- CsSmMgCl6 (P312): r²SCAN+rVV10 (remark: 4f levels left out) energy above the hull (EAH) 65 meV per atom, crystal density 2.85 g/cm^3
- Bi2TeSe2 (Immm): r²SCAN+rVV10 energy above the hull (EAH) 110 meV per atom, cohesive energy Ec 2.88 eV per atom, crystal density 7.00 g/cm^3, formation enthalpy with spin-orbit coupling -0.184 eV per atom [measured: Bi2TeSe2 (skippenite, R-3m): density 7.94 g/cm³ (calculated from X-ray cell); Bi2TeSe2 (R-3m): formation enthalpy -128 kJ/mol, or -0.265 eV/atom]
- monoclinic Bi2LaCs3S6 (C2/m): r²SCAN+rVV10 energy above the hull (EAH) 0.0 meV per atom, cohesive energy Ec 3.87 eV per atom, crystal density 5.15 g/cm^3, formation enthalpy with spin-orbit coupling -1.299 eV per atom
- monoclinic Pr2LaK3Te6 (C2/m): r²SCAN+rVV10 (remark: 4f levels left out) energy above the hull (EAH) 0.0 meV per atom, crystal density 4.78 g/cm^3, formation enthalpy with spin-orbit coupling -1.685 eV per atom
- monoclinic Mn2Br3F (C2/m): r²SCAN+U+rVV10 energy above the hull (EAH) 47 meV per atom, crystal density 3.90 g/cm^3
- tetragonal PdFeBr4 (I-4): r²SCAN+U+rVV10 energy above the hull (EAH) 92 meV per atom, crystal density 4.75 g/cm^3
- monoclinic Cu3ZnP4O14 (P21/c): r²SCAN energy above the hull (EAH) 52 meV per atom, cohesive energy Ec 4.88 eV per atom, crystal density 4.10 g/cm^3
- monoclinic IrGaSe3 (P21/m): r²SCAN+rVV10 energy above the hull (EAH) 88 meV per atom, cohesive energy Ec 4.19 eV per atom, crystal density 7.21 g/cm^3, formation enthalpy with spin-orbit coupling -0.446 eV per atom
- K2LiHgCl5 (Cmc21): r²SCAN+rVV10 energy above the hull (EAH) 11 meV per atom, cohesive energy Ec 2.98 eV per atom, crystal density 3.38 g/cm^3, formation enthalpy with spin-orbit coupling -1.777 eV per atom
- Rb3Ho(PO4)2 (P-3m1): r²SCAN (remark: 4f levels left out) energy above the hull (EAH) 0.0 meV per atom, crystal density 4.49 g/cm^3
- monoclinic SrEuCN2I2 (Cm): r²SCAN energy above the hull (EAH) 1 meV per atom, cohesive energy Ec 4.76 eV per atom, crystal density 4.35 g/cm^3, formation enthalpy with spin-orbit coupling -1.366 eV per atom
- K3TiF8 (Cmcm): r²SCAN energy above the hull (EAH) 24 meV per atom, cohesive energy Ec 4.33 eV per atom, crystal density 2.58 g/cm^3
- triclinic C11H12N4O (P-1): r²SCAN+rVV10 energy above the hull (EAH) 188 meV per atom, cohesive energy Ec 4.93 eV per atom, crystal density 1.44 g/cm^3
- monoclinic ZrFeBr7 (Pc): r²SCAN+U+rVV10 energy above the hull (EAH) 63 meV per atom, crystal density 3.75 g/cm^3
- tetragonal Ca2Cs3I7 (I4/mmm): r²SCAN+rVV10 energy above the hull (EAH) 25 meV per atom, cohesive energy Ec 3.24 eV per atom, crystal density 3.95 g/cm^3, formation enthalpy with spin-orbit coupling -1.808 eV per atom
- tetragonal AlCuAt4 (I-4): r²SCAN+rVV10 energy above the hull (EAH) 0.0 meV per atom, crystal density 6.69 g/cm^3, formation enthalpy with spin-orbit coupling -0.221 eV per atom
- rhombohedral SrHfB2O6 (R-3): r²SCAN energy above the hull (EAH) 0.0 meV per atom, cohesive energy Ec 6.96 eV per atom, crystal density 5.25 g/cm^3, formation enthalpy with spin-orbit coupling -3.200 eV per atom
- tetragonal ammonium tetrafluorogallate (I4/mcm): r²SCAN+rVV10 energy above the hull (EAH) 26 meV per atom, cohesive energy Ec 3.84 eV per atom, crystal density 3.16 g/cm^3
- trigonal YLa2Ca2 (P-3m1): r²SCAN energy above the hull (EAH) 17 meV per atom, cohesive energy Ec 3.21 eV per atom, crystal density 3.77 g/cm^3
- TlHgInF2 (P21/m): r²SCAN+rVV10 energy above the hull (EAH) 91 meV per atom, cohesive energy Ec 2.97 eV per atom, crystal density 8.35 g/cm^3, formation enthalpy with spin-orbit coupling -1.431 eV per atom
- triclinic VIn2ZnO6 (P1): r²SCAN+U energy above the hull (EAH) 57 meV per atom, crystal density 6.38 g/cm^3
- triclinic MnAg2RbCl8 (P-1): r²SCAN+U+rVV10 energy above the hull (EAH) 54 meV per atom, crystal density 3.34 g/cm^3
- tetragonal CdKRb2Br5 (I4/mcm): r²SCAN+rVV10 energy above the hull (EAH) 48 meV per atom, cohesive energy Ec 2.91 eV per atom, crystal density 3.87 g/cm^3
- cubic In7Br9 (Pa-3): r²SCAN+rVV10 energy above the hull (EAH) 0.0 meV per atom, cohesive energy Ec 2.80 eV per atom, crystal density 5.11 g/cm^3